Simulation summary

GGA-PBEsol predicts that the (100) surface of BaAg2GaGe (P4/nmm) (4.5 Å film) (remark: doubtful) has a near-Fermi-level density of states (DOS, window half-width ≈ 0.2 eV) of 0.452 states/eV per atom.
revTPSS gives monoclinic Ti2MoC (C2/m) a near-Fermi-level density of states (DOS, window half-width ≈ 0.2 eV) of 0.714 states/eV per atom and a mean magnitude of the group velocity on the Fermi surface of 3.159 10⁵ m/s.
LDA gives V2MoAl (P42/mmc) a near-Fermi-level density of states (DOS, window half-width ≈ 0.2 eV) of 1.266 states/eV per atom.
HSE06 predicts that A15 V3Ge (Pm-3n) (sheared by +2.25% between the [001] and [110] axes) has a near-Fermi-level density of states (DOS, window half-width ≈ 0.2 eV) of 0.950 states/eV per atom, an E(ε) − E(0) of -0.030 meV/atom and a τ of 0.877 GPa.
GGA-PBEsol gives hexagonal MgV4GaC2(11-20) surface (P-6m2) (d_slab = 4.4 Å) a near-Fermi-level density of states (DOS, window half-width ≈ 0.2 eV) of 0.708 states/eV per atom.
LDA gives orthorhombic Ca6Pd5Ag(010) surface (Cmmm) (d_slab = 7.4 Å) (remark: doubtful) a near-Fermi-level density of states (DOS, window half-width ≈ 0.2 eV) of 0.331 states/eV per atom.
optB88-vdW gives trigonal Ta3Co2Mo4 (P-3m1) a near-Fermi-level density of states (DOS, window half-width ≈ 0.2 eV) of 1.049 states/eV per atom, a spin polarization around the Fermi energy of 9.91 % and a maximum local spin moment of 1.222 Bohr magnetons.
r²SCAN predicts that ScNiCuZn (F-43m) has a near-Fermi-level density of states (DOS, window half-width ≈ 0.2 eV) of 0.545 states/eV per atom, a mean magnitude of the group velocity on the Fermi surface of 5.587 10⁵ m/s, a ħω_p (directional average) of 5.859 eV and a directionally averaged resistivity–mean free path product of 8.519 10⁻¹⁶ Ω m².
GGA-PBEsol gives tetragonal Mg3IrAu2(110) surface (P4/mmm) (d_slab = 6.6 Å) (remark: doubtful) a near-Fermi-level density of states (DOS, window half-width ≈ 0.2 eV) of 0.398 states/eV per atom.
HSE06 predicts that tetragonal ordered Al0.5Ga0.5Te (P4/nmm) (-1% isotropic strain within the (001) plane) (remark: doubtful: the k-mesh, or the interpolation on it, may be too coarse) has a near-Fermi-level density of states (DOS, window half-width ≈ 0.2 eV) of 0.380 states/eV per atom.
r2SCAN+D3(BJ)-ATM predicts that ZrNb2Si2C5 (P3m1) has a near-Fermi-level density of states (DOS, window half-width ≈ 0.2 eV) of 0.323 states/eV per atom.
HSE06 gives cubic ordered Si0.75Ge0.25 (Fm-3m) (in the Ga3Ge lattice) (remark: doubtful: the k-mesh, or the interpolation on it, may be too coarse) a near-Fermi-level density of states (DOS, window half-width ≈ 0.2 eV) of 0.506 states/eV per atom and a mean magnitude of the group velocity on the Fermi surface of 13.91 10⁵ m/s.
GGA-PBEsol gives monoclinic La3Cu2Ge4 (C2/m) (+1.2% [100] uniaxial strain) a near-Fermi-level density of states (DOS, window half-width ≈ 0.2 eV) of 0.439 states/eV per atom, an E(ε) − E(0) of 1.022 meV/atom and a uniaxial stress (+ tensile, − compressive) of 1.486 GPa.
rev-vdW-DF2 predicts that CrNi3Zn2 (P4/mmm) (on the lattice of MoNi3Zn2) has a near-Fermi-level density of states (DOS, window half-width ≈ 0.2 eV) of 0.766 states/eV per atom.
vdW-DF2 gives trigonal TiTaSnSe6 (P3m1) (in the HfTaSnSe6 lattice) a near-Fermi-level density of states (DOS, window half-width ≈ 0.2 eV) of 0.487 states/eV per atom.
LDA predicts that monoclinic Sc4PAsBi2 (P2/m) (-3% isotropic strain within the (010) plane) has a near-Fermi-level density of states (DOS, window half-width ≈ 0.2 eV) of 0.253 states/eV per atom.
rev-vdW-DF2 gives rhombohedral ordered Sn0.4Si0.2Ge0.4 (R3m) (at 4 gigapascals) a near-Fermi-level density of states (DOS, window half-width ≈ 0.2 eV) of 0.123 states/eV per atom.
BEEF-vdW gives rhombohedral Au2CuGe4 (R-3m) a near-Fermi-level density of states (DOS, window half-width ≈ 0.2 eV) of 0.439 states/eV per atom.
HSE06 predicts that orthorhombic Co5Ni3Pd2 (Amm2) has a near-Fermi-level density of states (DOS, window half-width ≈ 0.2 eV) of 0.316 states/eV per atom, a spin polarization around the Fermi energy of -31.12 % and a maximum local spin moment of 2.239 Bohr magnetons.
r²SCAN predicts that monoclinic Rh7Sn3 (C2/m) (+1.5% [010] uniaxial strain) has a near-Fermi-level density of states (DOS, window half-width ≈ 0.2 eV) of 0.623 states/eV per atom, an E(ε) − E(0) of 1.757 meV/atom and a uniaxial stress (+ tensile, − compressive) of 2.417 GPa.
GGA-PBEsol predicts that hexagonal UFeGa (P-62m) has a near-Fermi-level density of states (DOS, window half-width ≈ 0.2 eV) of 1.641 states/eV per atom, a spin polarization around the Fermi energy of 26.26 % and a maximum local spin moment of 0.580 Bohr magnetons.
r2SCAN+SOC predicts that cubic Nb3Cr(110) surface (Fm-3m) (d_slab = 4.5 Å) has a near-Fermi-level density of states (DOS, window half-width ≈ 0.2 eV) of 1.481 states/eV per atom.
LAK predicts that monoclinic WP2 (tungsten diphosphide) (C2/m) has a near-Fermi-level density of states (DOS, window half-width ≈ 0.2 eV) of 0.263 states/eV per atom.
HSE06 gives Zr3Au (Pm-3n) (on the lattice of Ti3Au) a near-Fermi-level density of states (DOS, window half-width ≈ 0.2 eV) of 0.669 states/eV per atom.
OFR2 predicts that cubic ZnPd2Ag (Fm-3m) (in the MgPd2Ag lattice) has a near-Fermi-level density of states (DOS, window half-width ≈ 0.2 eV) of 0.211 states/eV per atom and a mean magnitude of the group velocity on the Fermi surface of 8.754 10⁵ m/s.
BEEF-vdW predicts that cubic PtAg3(311) surface (Pm-3m) (d_slab = 7.3 Å) has a near-Fermi-level density of states (DOS, window half-width ≈ 0.2 eV) of 0.321 states/eV per atom.
r2SCAN+SOC predicts that hexagonal GdAuSn (P63mc) has a near-Fermi-level density of states (DOS, window half-width ≈ 0.2 eV) of 0.160 states/eV per atom, a maximum local spin moment of 6.803 Bohr magnetons and a largest orbital moment magnitude on any atom of 0.003 Bohr magnetons.
r2SCAN+D3(BJ) predicts that trigonal Hf2TiSe3Te3 (P3m1) (+3% [11-20] uniaxial strain) has a near-Fermi-level density of states (DOS, window half-width ≈ 0.2 eV) of 0.200 states/eV per atom, an E(ε) − E(0) of 6.313 meV/atom and a uniaxial stress (+ tensile, − compressive) of 2.545 GPa.
HSE06 predicts that tetragonal Ta4NiCo (I422) (uniaxial ε_[001] = +1.5%, ε_⊥ = 0) has a near-Fermi-level density of states (DOS, window half-width ≈ 0.2 eV) of 0.740 states/eV per atom, an E(ε) − E(0) of 4.406 meV/atom and a uniaxial stress (+ tensile, − compressive) of 6.038 GPa.
GGA-PBEsol predicts that tetragonal Ni5GaAs (P4/mmm) has a near-Fermi-level density of states (DOS, window half-width ≈ 0.2 eV) of 0.216 states/eV per atom, a G_H of 85.49 GPa, a Young's modulus E in the Hill approximation of 223.8 GPa, an elastic stiffness constant C11 of 280.5 GPa, an elastic stiffness constant C12 of 139.5 GPa and an elastic stiffness constant C13 of 161.0 GPa.
r2SCAN+SOC gives PtNi2Al3 (P4/mmm) a near-Fermi-level density of states (DOS, window half-width ≈ 0.2 eV) of 0.371 states/eV per atom.
AM05 gives hexagonal KHfCl3 (P63/mmc) (remark: doubtful) a near-Fermi-level density of states (DOS, window half-width ≈ 0.2 eV) of 0.351 states/eV per atom.